Simulation summary

| compound | symmetry | method | result |
|---|---|---|---|
| CuF3 | P6322, #182 | BLYP+D3(BJ) | unit cell volume (8 atoms) 88.81 Å³ |
| H2Te2Ti | C2/m, #12 | r2SCAN+rVV10 | unit cell volume (10 atoms) 230.1 Å³ |
| Eu2H2O | P-3m1, #164 | r2SCAN | unit cell volume 73.55 Å³; number of formula units Z 1 |
| Cd2Cs2SSe2 | C2/m, #12 | LDA | unit cell volume (Z = 2) 440.2 Å³ |
| BLaPt3 | Pm-3m, #221 | r2SCAN+rVV10 | unit cell volume (Z = 1) 84.60 Å³ |
| CaCuO3Y | Pbcm, #57 | r2SCAN | unit cell volume 715.7 Å³; number of atoms in the cell 48; volume per atom 14.91 Å³ |
| GdPd2Si2 | Fmmm, #69 | r2SCAN | unit cell volume (20 atoms) 343.4 Å³ |
| CrIn4 | Im-3m, #229 | AM05 | unit cell volume 231.8 Å³; number of formula units Z 2 |
| SeSn2Te3 | P-6m2, #187 | LDA | unit cell volume 342.3 Å³; number of formula units Z 2 |
| Y16Sc3Al5O36 | P1 | LDA | unit cell volume (Z = 1) 800.7 Å³ |
| O2Pb | I41/amd, #141 | r2SCAN | unit cell volume 192.1 Å³; number of formula units Z 4 |
| Rh5Pt | Cmmm | SevenNet-0 (machine-learned potential) | unit cell volume 173.9 Å³; number of formula units Z 2 |
| Al8P3As5 | R3m | PET-OMAD-S (machine-learned potential) | unit cell volume (hexagonal axes, 48 atoms) 1053 Å³ |
| B3InP4 | P3m1, #156 | r2SCAN+rVV10 | unit cell volume 118.2 Å³; number of atoms in the cell 8 |
| TlTh2Te6 | Immm | r2SCAN+rVV10 | unit cell volume (Z = 2) 627.7 Å³ |
| Ge3Si5Sn2 | R3m, #160 | rVV10 | unit cell volume (hexagonal axes) 746.1 Å³; number of formula units Z 3 |
| C2KRb | Pmm2, #25 | PET-OMAD-S (machine-learned potential) | unit cell volume 205.9 Å³; number of formula units Z 2 |
| BiInSe2Te | R3m, #160 | PBE+D3(BJ) | unit cell volume (hexagonal axes) 425.4 Å³; number of atoms in the cell 15; volume per atom 28.36 Å³ |
| Ru3W | Pm-3m, #221 | r2SCAN | unit cell volume (Z = 1) 56.31 Å³; volume per atom 14.08 Å³ |
| HgPb2Sb2 | R-3m, #166 | vdW-DF3-opt2 | unit cell volume (hexagonal axes) 456.9 Å³; number of formula units Z 3 |
| Nb3Si2W | C2, #5 | AM05 | unit cell volume 372.9 Å³; number of formula units Z 4 |
| MgO3V | Cmcm, #63 | r2SCAN+U | unit cell volume 277.8 Å³; number of formula units Z 4 |
| Li2YZr | Fm-3m, #225 | r2SCAN | unit cell volume (16 atoms) 357.4 Å³ |
| F6KLaSr | P3, #143 | PBEsol | unit cell volume (Z = 1) 134.7 Å³ |
| cubic BaSnO3 | Pm-3m | r2SCAN+D3(BJ) | unit cell volume (5 atoms) 69.91 Å³ |
| Al3BGa3Sb7 | R3m, #160 | r2SCAN | unit cell volume (hexagonal axes, Z = 3) 1163 Å³ |
| Cu2MnPtS4 | Fmm2, #42 | PBEsol | unit cell volume 554.3 Å³; number of atoms in the cell 32; volume per atom 17.32 Å³ |
| LaNbO6Sr2 | R-3, #148 | AM05 | unit cell volume (hexagonal axes, Z = 3) 456.9 Å³ |
| AlRhRuTa | P4mm, #99 | PET-OMat-S (machine-learned potential) | unit cell volume (Z = 1) 59.35 Å³; volume per atom 14.84 Å³ |
| As2EuZn2 | P-3m1, #164 | PBE | unit cell volume 110.2 Å³; number of atoms in the cell 5; volume per atom 22.05 Å³ |
| CPb3 | P3m1, #156 | HISS | unit cell volume 312.9 Å³; number of formula units Z 3; volume per atom 26.07 Å³ |
| In2O8PV | Amm2, #38 | CHGNet 0.3.0 (machine-learned potential) | unit cell volume 321.6 Å³; number of atoms in the cell 24 |